{"formula": "AcMnC", "sg": "No. 129", "xc": "r²SCAN", "magnetic moment [μB per formula unit]": 0.00}
{"formula": "Th2ZnSi2", "sg": "No. 71", "xc": "r²SCAN", "total magnetic moment per formula unit [Bohr magnetons]": 0.00}
{"formula": "Ca2NiAu", "sg": "No. 59", "xc": "r²SCAN", "net moment per formula unit [μB]": 0.00}
{"formula": "Sr2YbRuO6", "sg": "No. 14", "xc": "r²SCAN", "magnetic moment [μB per formula unit]": 0.00}
{"formula": "InRhS3", "sg": "No. 161", "xc": "r2SCAN+rVV10", "total magnetic moment [μB/formula unit]": 0.00}
{"formula": "Tb2Co2In", "sg": "No. 65", "xc": "r²SCAN", "remark": "4f moments left out", "magnetic moment [μB per formula unit]": 0.00}
{"formula": "Sc3Co", "sg": "No. 63", "xc": "PBEsol", "total spin moment [μB/formula unit]": 0.00}
{"formula": "RbBiF4", "sg": "No. 166", "xc": "r2SCAN+U", "magnetic moment [μB per formula unit]": 0.00}
{"formula": "pyrite-type SiO2", "sg": "Pa-3", "xc": "r²SCAN", "total magnetization [μB per formula unit]": 0.00}
{"formula": "Zr4RhN2", "sg": "No. 139", "xc": "PBEsol", "net moment per formula unit [μB]": 0.00}
{"formula": "Cu3Nb2S8", "sg": "No. 164", "xc": "r2SCAN+D3(BJ)", "remark": "another spin order may be lower", "net magnetic moment [μB per formula unit]": 2.98}
{"formula": "Ba3Ti2O7", "sg": "I4/mmm", "xc": "r2SCANh", "net moment per formula unit [μB]": 0.00}
{"formula": "Ru3NbN4", "sg": "Pm-3m", "xc": "PBEsol", "remark": "doubtful; another spin order may be lower", "total magnetic moment per formula unit [Bohr magnetons]": 0.96}
{"formula": "KNaSb2Se2S2", "sg": "No. 1", "xc": "r2SCAN+rVV10", "net moment per formula unit [μB]": 0.00}
{"formula": "Pd3Fe", "sg": "No. 59", "xc": "PBE", "magnetic moment [μB per formula unit]": 4.09}
{"formula": "Mn5CuGa4", "sg": "No. 123", "xc": "GAM", "net magnetic moment [μB per formula unit]": 15.77}
{"formula": "Tl2Cd3Te4", "sg": "I-42d", "xc": "r2SCAN+rVV10", "total magnetic moment [μB/formula unit]": 0.00}
{"formula": "Ag15GaRhSn7Se8S16", "sg": "P1", "xc": "r2SCAN+rVV10", "magnetic moment [μB/formula unit]": 0.00}
{"formula": "Co4GeSi", "sg": "No. 123", "xc": "PBEsol+SOC", "remark": "another spin order may be lower", "net moment [μB/formula unit]": 1.19}
{"formula": "VCo2Cu", "sg": "No. 225", "xc": "r²SCAN", "net magnetic moment [μB/formula unit]": 0.00}
{"formula": "CaSe2", "sg": "No. 58", "xc": "PBE", "total spin moment per formula unit [μB]": 0.00}
{"formula": "Mg3ZnS4", "sg": "No. 215", "xc": "r²SCAN", "total magnetic moment per formula unit [μB]": 0.00}
{"formula": "Ag2TaNbO6", "sg": "No. 12", "xc": "r²SCAN", "total spin moment [μB per formula unit]": 0.00}
{"formula": "YAuTe2", "sg": "No. 12", "xc": "r2SCAN+rVV10", "total magnetic moment per formula unit [μB]": 0.00}